First-principles data

Within HSE06, AgAsP4Si3Zn in P1 (temperature: 300, grain: 50) is found to have a lattice thermal conductivity along c at 300 K by the Boltzmann equation in HSE06 of 10.92 W/(m K) and a share of the lattice thermal conductivity in HSE06 at 300 K that is left in grains of 50 nm of 23 %.
forsterite (Mg2O4Si) in Pnma (temperature: 300) was studied in HSE06, where its lattice thermal conductivity along c at 300 K by the Boltzmann equation in HSE06 equals 12.17 W/(m K). In experiments on it, the thermal conductivity is 3.3 W/(m K) (forsterite, ceramic).